Calculated properties

At the DFT-r2SCAN level, Hf$_{3}$GeO$_{8}$ [I$\bar{4}$2m, tetragonal] shows a dominant Raman mode frequency of 343 cm-1, an area % of the strongest Raman peak of 22, a scattering efficiency of the most intense Raman band of 88 ×10⁻⁹ per cm per sr, a total Raman scattering efficiency S of 410 ×10⁻⁹ per cm per sr and an orientationally averaged clamped-ion permittivity of 4.52.